{"formula": "β-platinic oxide", "xc": "WC", "volume of the conventional unit cell (6 atoms) [Å³]": 63.93, "volume per atom [Å³]": 10.65}
{"formula": "BeN2Re", "sg": "P63/mmc, no. 194", "xc": "GGA-PBEsol", "cell volume (Z = 2) [Å³]": 65.58}
{"formula": "CoMg4", "sg": "Pm-3m", "xc": "r2SCAN meta-GGA", "cell volume [Å³]": 109.0, "number of formula units Z": 1}
{"formula": "Cs3Sb", "sg": "P63/m", "xc": "GGA-PBE", "volume of the unit cell [Å³]": 536.0, "number of atoms in the cell": 8}
{"formula": "CoPtSn4", "sg": "P4/mmm", "xc": "r2SCAN meta-GGA", "unit-cell volume (6 atoms) [Å³]": 125.8}
{"formula": "Ir2K3NdO9", "sg": "P63/mmc, no. 194", "xc": "r2SCAN meta-GGA", "volume of the unit cell [Å³]": 465.0, "number of formula units Z": 2}
{"formula": "Cu3PtTa2", "sg": "R-3m, no. 166", "xc": "GGA-PBEsol", "cell volume V (hexagonal axes, Z = 3) [Å³]": 251.0}
{"formula": "dimanganese arsenide (Mn2As)", "sg": "P-43m, no. 215", "xc": "r2SCAN meta-GGA", "unit cell volume [Å³]": 192.6, "number of atoms in the cell": 12}
{"formula": "CaMnOS", "sg": "Pnma, no. 62", "xc": "r2SCAN meta-GGA", "unit cell volume (Z = 4) [Å³]": 289.6, "volume per atom [Å³]": 18.10}
{"formula": "cubic perovskite caesium manganese fluoride", "xc": "GGA-PBEsol", "unit-cell volume (Z = 1) [Å³]": 78.86, "volume per atom [Å³]": 15.77}
{"formula": "AlNa3P2", "sg": "Ibam, no. 72", "xc": "GGA-PBE", "unit cell volume (Z = 4) [Å³]": 548.4}
{"formula": "Ge4Ni4Ti3", "sg": "Immm, no. 71", "xc": "GGA-PBEsol", "unit-cell volume (22 atoms) [Å³]": 297.4, "volume per atom [Å³]": 13.52}
{"formula": "BaCuSe3Y", "sg": "Cmcm, no. 63", "xc": "HSE06 hybrid DFT", "cell volume V (24 atoms) [Å³]": 623.8}
{"formula": "GaLi2O4V", "sg": "I-4, no. 82", "xc": "LDA+U", "cell volume V [Å³]": 171.1, "number of formula units Z": 2, "volume per atom [Å³]": 10.70}
{"formula": "Ge2PbSn", "sg": "Cm, no. 8", "xc": "GGA-PBEsol", "cell volume [Å³]": 715.4, "number of formula units Z": 6, "volume per atom [Å³]": 29.81}
{"formula": "N5Y6", "sg": "C2/m, no. 12", "xc": "r2SCAN meta-GGA", "volume of the conventional unit cell [Å³]": 357.3, "number of formula units Z": 2}
{"formula": "wurtzite mercury(II) telluride", "xc": "GGA-PBEsol", "unit-cell volume [Å³]": 138.1, "number of atoms in the cell": 4}
{"formula": "AsHf2P5Y4", "sg": "C2/m, no. 12", "xc": "r2SCAN meta-GGA", "cell volume [Å³]": 507.6, "number of formula units Z": 2}
{"formula": "sodium indate (NaInO2)", "sg": "R-3m, no. 166", "xc": "optB86b-vdW", "unit cell volume (hexagonal axes) [Å³]": 150.5, "number of formula units Z": 3}
{"formula": "Ti4Ni2P3", "sg": "Amm2", "xc": "GGA-PBEsol", "volume of the conventional unit cell [Å³]": 230.6, "number of atoms in the cell": 18}
{"formula": "Nb12O33W", "sg": "C2, no. 5", "xc": "r2SCAN meta-GGA", "unit cell volume [Å³]": 1277, "number of formula units Z": 2}
{"formula": "CsPb2F5", "sg": "I4/mmm", "xc": "r2SCAN+rVV10", "conventional cell volume (Z = 2) [Å³]": 297.3}
{"formula": "S2Se6VZr3", "sg": "Pm, no. 6", "xc": "PBE+D3(BJ)", "unit cell volume [Å³]": 268.9, "number of atoms in the cell": 12}
{"formula": "C9H13NO10", "sg": "P-1", "xc": "r2SCAN+rVV10", "unit cell volume (Z = 2) [Å³]": 580.1, "volume per atom [Å³]": 8.790}
{"formula": "YLaCu", "sg": "Cmcm", "xc": "HSE12", "unit-cell volume (12 atoms) [Å³]": 346.1}
{"formula": "CuAu-ordered AlAs2Ga", "sg": "P-4m2, no. 115", "xc": "PBE+D3(BJ)", "volume of the unit cell [Å³]": 91.76, "number of atoms in the cell": 4}
{"formula": "MgSe6Zn5", "sg": "P-62m, no. 189", "xc": "HSE06 hybrid DFT", "cell volume (12 atoms) [Å³]": 280.4}
{"formula": "InZn5Zr6", "sg": "Immm, no. 71", "xc": "r2SCAN meta-GGA", "conventional cell volume (Z = 2) [Å³]": 455.8}
{"formula": "CrFeNi2", "sg": "P42/mmc, no. 131", "xc": "r2SCAN meta-GGA", "unit cell volume (8 atoms) [Å³]": 91.28}
{"formula": "Hf2S4SnTe2", "sg": "P3m1, no. 156", "xc": "rev-vdW-DF2", "volume of the unit cell (9 atoms) [Å³]": 226.4}
{"formula": "RuW", "sg": "P4/mmm, no. 123", "xc": "MACE-MPA-0 (machine-learned potential)", "unit-cell volume (2 atoms) [Å³]": 30.07, "volume per atom [Å³]": 15.04}
{"formula": "LuYZr", "sg": "P3m1, no. 156", "xc": "HSE06 hybrid DFT", "unit cell volume [Å³]": 86.04, "number of atoms in the cell": 3}